Calculated properties

Ba₂Sr₂Pd (space group P4/mmm, no. 123) | r²SCAN | real dielectric function ε1(633 nm): -8.2 | absorptive part ε2 of the complex permittivity for 633 nm light: 7.3